Task: estimate the r2SCAN with HSE06 band edges result for the V_O defect in Bi2TeO6 [P21/c] (site 4e at 0.14 0.09 0.22) (remark: further charges may be stable).
Answer: ZPL energy for electron capture by the +2 charge state 2.58 eV, Franck-Condon shift dFC for capture of an electron by a center of charge +2 1.68 eV, average phonon energy for electron capture in charge state +2 25 meV, lower bound on the HR factor for electron capture at charge +2 67.5, classical energy barrier to non-radiative electron capture by the defect in charge state +2 0.12 eV and photoluminescence peak energy for radiative recombination of a conduction-band electron with the defect in charge state +2 0.90 eV

Q: What does r2SCAN+rVV10 give for Sc3InN(110) (Pm-3m)/LaNi2(110) (Fd-3m)?
A: The W_sep is 2.52 J m-2, the minimum distance across the interface d_min is 1.96 angstrom and the contact potential difference Φ(film) − Φ(substrate) is 0.145 eV.

Q: What does r2SCAN+rVV10 give for Zr5As2Te4 [R-3m]?
A: The energy per unit area required to peel a layer from the bulk is 23.6 meV/Å², the exfoliation energy per atom is 28 meV/atom, the single-layer electronic density of states at the Fermi energy is 0.28 per eV per atom, the monolayer work function is 5.17 eV and the monolayer thickness t (top to bottom atomic plane) is 17.34 angstrom.

Task: estimate the r2SCAN and r2SCAN+rVV10 result for TeSe5 [C2].
Answer: n (E ∥ b) 3.296, refractive index for light polarized at θ = 81° from z and φ = 180° from x 3.309 and refractive index for light polarized at θ = 9° from z and φ = 0° from x 4.095